First-principles data

D019 Mg₃Al | r2SCAN | unit cell volume 164.8 Å³ | number of atoms in the cell 8 | volume per atom 20.60 Å³